Simulation summary

crystal  symmetry  functional  C11 [GPa]  C12 [GPa]  C44 [GPa]
Zr4Rh7Ge6  #229  DFT (r2SCAN)  295  135  108